Simulation summary

compound, space group, method, degree of spin polarisation of a current flowing in the best direction [%], maximum altermagnetic spin splitting [eV], average altermagnetic (AM) splitting of opposite-spin bands [eV], stabilization energy of the best altermagnetic state over the best non-altermagnetic state [meV per magnetic atom]
monoclinic zinc indium chromium oxide (Zn2InCr3O8), C2, r2SCAN, 0.0, 0.00, 0.000, -0.4